DFT results

Calculations on KTa$_{2}$O$_{4}$Cl$_{2}$F (space group I4/mmm, no. 139) with r²SCAN+rVV10 yield a total magnetic moment per formula unit of 0.00 μB.
Calculations on EuPt$_{2}$NiGe$_{2}$ (space group P6$_{3}$/mmc, no. 194) with PBE+U (remark: another spin order may be lower) yield a magnetic moment per formula unit of 7.11 μB.
With r²SCAN, we obtain for Y2NiRh4P3 (space group P-4m2) a M$_{tot}$ per f.u. of 0.63 μB.
With r²SCAN+rVV10, we obtain for TiSnWO$_{7}$ (space group P2$_{1}$/c, no. 14) a magnetic moment per formula unit of 0.00 μB.
With r²SCAN+rVV10, we obtain for HfZnP (space group P3m1, no. 156) a net moment of 0.00 μB/formula unit.
With PBEsol, we obtain for FeCo$_{4}$Ge (space group C2/m, no. 12) a total magnetic moment of 7.40 μB per formula unit.
Calculations on LaBi$_{3}$Cr$_{4}$O$_{12}$ (space group Pm, no. 6) with r²SCAN+U yield a total spin moment of 0.00 μB per formula unit.
Calculations on SnI$_{2}$Cl$_{6}$ (space group P$\bar{1}$, no. 2) with rev-vdW-DF2 yield a magnetic moment per formula unit of 0.00 μB.
With PBE+U, we obtain for MnFeTi$_{4}$O$_{8}$ (space group F$\bar{4}$3m, no. 216) (remark: another spin order may be lower) a magnetic moment of 6.83 μB/formula unit.
Calculations on orthorhombic MgSiN2 (space group Pna21) with r²SCAN yield a total spin moment of 0.00 μB/formula unit.
With PBEsol, we obtain for Na$_{7}$As$_{3}$H$_{2}$ (space group I4/mmm, no. 139) a total spin moment of 0.00 μB per formula unit.
With PBE+U, we obtain for Ca$_{2}$Ti$_{4}$V$_{2}$O$_{13}$ (space group C2/m, no. 12) (remark: another spin order may be lower) a total spin moment per formula unit of 4.0 μB.